Computed values

Li1 Se2 Sn1 Tl1 [C2/m, no. 12] by r²SCAN+rVV10 => m_h* (4° from a) 0.26 m_0, m* of holes at 4° from the normal to (001) 0.56 m_0, m_h* along b 0.76 m_0
Al1 Ir2 Li2 Mg3 [P4̄m2, no. 115] by DFT (r2SCAN) => Re ε_r at 633 nm wavelength -11, imaginary part of the dielectric function at 633 nm 15
Ge2B2O5 [P1] by r²SCAN shifted to the HSE06 gap => n(589 nm) at 32° from the b axis 1.93, principal index of refraction at λ = 589 nm with vibration direction 39° from c 1.95, index of refraction at 589 nm along a principal axis tilted 52° from a 1.96
MnFeSbO6 [P42nm] by r²SCAN+U => mean atomic volume 10.5 Å³ per atom